According to r2SCAN+rVV10, NdW6S8 (R-3) has a cell volume (hexagonal axes) of 823.5 Å³ and a number of atoms in the cell of 45.